Simulation summary

TaCuRb$_{2}$Se$_{4}$ [No. 70], missing Se atom | DD-RSH-CAM (remark: further charges may be stable) | (0/+) thermodynamic transition level above the valence band edge: 1.75 eV | (0/+) thermodynamic transition level below the conduction band edge: 2.08 eV
Ti4SiN3 [P63/mmc], (10-12) surface | r²SCAN | work function Φ: 3.4 eV
ordered LaSb$_{0.25}$As$_{0.75}$ [No. 47] | r²SCAN+rVV10 | occupied Sb 5p band center relative to the Fermi level: -1.56 eV | 4s orbital population per As atom (occupied states): 1.6 | occupied As 4s band center relative to the Fermi level: -9.61 eV | 4p orbital population per As atom (occupied states): 4.0 | occupied As 4p band center relative to the Fermi level: -1.64 eV
TiSc$_{2}$MnO$_{6}$ [No. 14] | r²SCAN+U | electric field gradient V$_{zz}$ at Mn: 7.33 ×10²¹ V/m² | EFG asymmetry parameter η at the Mn site: 0.63 | abs(C$_{Q}$) for Mn: 58.5 MHz | position of the highest-frequency peak in the manganese NQR spectrum: 16.5 MHz | electric field gradient V$_{zz}$ at Sc: 5.10 ×10²¹ V/m² | EFG asymmetry parameter η at the Sc site: 0.94
ZnIr$_{2}$Nb [No. 139] | r²SCAN | optical reflectivity R at 450 nm: 53 % | optical reflectivity R at 550 nm: 53 % | optical reflectivity R at 633 nm: 54 % | optical reflectivity R at 650 nm: 54 %
Zn$_{3}$NpAs$_{3}$ [No. 148] | r²SCAN | magnetization M: 0.6 μB per atom
In$_{2}$BaP$_{2}$ [No. 194] | r²SCAN+rVV10 | elastic tensor component C$_{11}$: 101 GPa | elastic tensor component C$_{12}$: 31.5 GPa | elastic tensor component C$_{13}$: 31.5 GPa | elastic tensor component C$_{33}$: 109 GPa | elastic tensor component C$_{44}$: 34.0 GPa
ordered La$_{3}$GeTe$_{0.5}$Se$_{1.5}$ [No. 12] | r²SCAN+rVV10 | optical reflectivity R at 450 nm: 29 % | optical reflectivity R at 550 nm: 28 % | optical reflectivity R at 633 nm: 31 % | optical reflectivity R at 650 nm: 31 %
Sr4Bi2S [Cmce] | r²SCAN+rVV10 | ΔE$_{hull}$: 58 meV atom⁻¹ | cohesive energy per atom: 3.73 eV atom⁻¹ | mass per unit volume: 5.07 g cm⁻³ | DFT+SOC formation energy: -1.434 eV atom⁻¹
BaLi$_{4}$ [No. 194] | r²SCAN | Eliashberg coupling constant λ: 0.31 | proportion of the total e-ph coupling strength λ carried by the three lowest-lying branches: 12 % | critical temperature for superconductivity: 0.00 K | T$_{c}$^aniso: 0.00 K | phonon-enhanced Sommerfeld coefficient: 9.1 mJ/(K² mol of formula units) | N(E$_{F}$) for both spins: 0.59 per eV per atom
Y$_{0.767}$Sn$_{0.233}$Te [No. 225], randomly substituted solid solution | r²SCAN+rVV10 (remark: The cell didn't keep the structure that is given, since its atoms moved up to 1.5 Å from their sites, so its values are those of a distorted form) | E$_{mix}$: -16.9 meV atom⁻¹ | ΔH$_{mix}$/[x(1 − x)]: -0.189 eV per shared site | mass per unit volume: 6.05 g cm⁻³ | volume in excess of the Vegard's law prediction: 3.8 %
KSmGeSe4 [P21] | r²SCAN+rVV10 and r²SCAN | elastic tensor component C$_{11}$: 65.8 GPa | elastic tensor component C$_{12}$: 15.0 GPa | elastic tensor component C$_{13}$: 12.1 GPa | elastic tensor component C$_{22}$: 62.1 GPa | elastic tensor component C$_{23}$: 10.4 GPa | elastic tensor component C$_{33}$: 37.0 GPa